DFT results

Pd5TlAs [P4/mmm] / DFT-r2SCAN / cell volume V (Z = 1): 116.0 Å³
wüstite (FeO) / DFT-PBEsol / unit-cell volume: 76.71 Å³ / number of formula units Z: 4 / volume per atom: 9.588 Å³
TiBi2 [I4/mcm] / r²SCAN+rVV10 / volume of the unit cell: 288.2 Å³ / number of formula units Z: 4 / volume per atom: 24.02 Å³
ZrNiBi [Pmma, No. 51] / r²SCAN+D3(BJ) / cell volume V: 131.3 Å³ / number of atoms in the cell: 6
CsPbBrCl2 perovskite [P4/mmm, No. 123] / DFT-PBE / cell volume: 198.4 Å³ / number of atoms in the cell: 5
GaAl4As5 [I-4m2, No. 119] / PET-OMAD-S+D3(BJ) (machine-learned potential) / unit-cell volume: 444.1 Å³ / number of formula units Z: 2 / volume per atom: 22.21 Å³
RbBC [P6_3/mmc, No. 194] / DFT (LDA) / cell volume (6 atoms): 73.05 Å³
orthorhombic perovskite NdScO3 / PBE+D3 / volume of the conventional unit cell (20 atoms): 259.0 Å³ / volume per atom: 12.95 Å³